DFT results

We ran r2SCAN+rVV10 on 2H-SnS2 (P-3m1) and found that its cell volume V is 69.15 Å³, its number of formula units Z is 1 and its volume per atom is 23.05 Å³. When tetragonal FeAgZn (P4/nmm) is calculated with r2SCAN, the volume of the unit cell is 85.68 Å³ and the number of formula units Z is 2. When rhombohedral Li17Zr9N17 (R3m) is calculated with r2SCAN, the cell volume (hexagonal axes) is 1365 Å³, the number of formula units Z is 3 and the volume per atom is 10.58 Å³. We ran r2SCAN on Ti2Cu3 (P4/nmm) and found that its volume of the conventional unit cell is 135.4 Å³ and its number of atoms in the cell is 10. When tetragonal SnGe (I-4m2) is calculated with r2SCAN, the unit cell volume is 92.25 Å³ and the number of formula units Z is 2. We ran MACE-MPA-0 (machine-learned potential) on orthorhombic ZrPdSn (Pnma) (remark: doubtful: it relaxed to a cell whose proportions differ from the given one's by over 8%) and found that its cell volume V is 230.4 Å³ and its number of atoms in the cell is 12. When orthorhombic Y6Zn2Bi (Immm) is calculated with r2SCAN, the volume of the unit cell is 1011 Å³, the number of formula units Z is 4 and the volume per atom is 28.09 Å³. When cubic RuCuIr2 (Fm-3m) is calculated with LDA (remark: doubtful), the unit cell volume (16 atoms) is 213.3 Å³ and the volume per atom is 13.33 Å³. We ran r2SCAN+rVV10 on rhombohedral CoC34O4 (R-3m) and found that its unit cell volume (hexagonal axes, Z = 6) is 2682 Å³. We ran MS2 on PbGe (F-43m) and found that its conventional cell volume is 253.1 Å³ and its number of formula units Z is 4. We ran r2SCAN on rhombohedral Li2CaMgBr6 (R3) and found that its unit cell volume (hexagonal axes) is 783.5 Å³ and its number of formula units Z is 3. We ran LDA on rhombohedral BiGeSbSe4 (R3m) and found that its volume of the unit cell (hexagonal axes, Z = 3) is 523.8 Å³. We ran PBEsol on monoclinic TiTaNbAl9 (Cm) and found that its volume of the unit cell (Z = 2) is 374.6 Å³ and its volume per atom is 15.61 Å³. When cubic BaSrHfSnO6 (F-43m) is calculated with r2SCAN+rVV10, the unit cell volume is 555.6 Å³ and the number of atoms in the cell is 40. We ran LDA on YSb (Immm) and found that its conventional cell volume is 111.2 Å³ and its number of atoms in the cell is 4. When Nb3Ru2Mo2 (R-3m) is calculated with PET-OMat-S (machine-learned potential), the volume of the conventional unit cell (hexagonal axes) is 340.9 Å³, the number of formula units Z is 3 and the volume per atom is 16.23 Å³. We ran r2SCAN on LiF3 (R-3c) and found that its cell volume (hexagonal axes) is 250.1 Å³ and its number of atoms in the cell is 24. When orthorhombic Sr3Sn2GeF18 (Immm) is calculated with HSE06, the cell volume V (48 atoms) is 976.3 Å³. We ran HSE06 on tetragonal CsCuC2 (P4_2/mmc) and found that its unit cell volume (Z = 2) is 230.6 Å³. When orthorhombic InI (Cmcm) is calculated with PBEsol, the unit cell volume (Z = 4) is 277.2 Å³. We ran r2SCAN+rVV10 on triclinic LiH6AsO6 (P1) and found that its cell volume is 197.7 Å³ and its number of formula units Z is 2. When α-TiO (C2/m) is calculated with PBEsol, the unit cell volume (Z = 10) is 209.0 Å³ and the volume per atom is 10.45 Å³. When rock salt HfN is calculated with WC, the unit cell volume is 91.63 Å³ and the number of atoms in the cell is 8. We ran r2SCAN+rVV10 on NiVTeS3 (P3m1) and found that its unit cell volume (Z = 1) is 111.7 Å³. When monoclinic MgHg3TeSe3 (Cm) is calculated with PET-OMat-S+D3(BJ) (machine-learned potential), the unit cell volume is 480.3 Å³ and the number of formula units Z is 2. When orthorhombic In4GaSb3P2 (Imm2) is calculated with PBEsol, the volume of the unit cell is 585.7 Å³, the number of formula units Z is 2 and the volume per atom is 29.29 Å³. When tetragonal Tl2CuCl2Br2 (I4/mmm) is calculated with PBEsol, the conventional cell volume is 364.2 Å³ and the number of formula units Z is 2. We ran r2SCAN+rVV10 on trigonal Mn2GeTaSe6 (P312) and found that its volume of the unit cell is 1012 Å³, its number of atoms in the cell is 40 and its volume per atom is 25.29 Å³. When rhombohedral SbFeO3 (R3c) is calculated with PBEsol, the volume of the unit cell (hexagonal axes, Z = 6) is 365.0 Å³ and the volume per atom is 12.17 Å³. We ran PBEsol on monoclinic Ga3AlP4 (Cm) and found that its unit cell volume (16 atoms) is 323.1 Å³. When famatinite-type Ga3AlAs4 is calculated with LDA, the cell volume (16 atoms) is 357.5 Å³ and the volume per atom is 22.35 Å³. We ran PBEsol on hexagonal CuMg4As3 (P-6m2) and found that its volume of the conventional unit cell is 168.4 Å³, its number of atoms in the cell is 8 and its volume per atom is 21.05 Å³.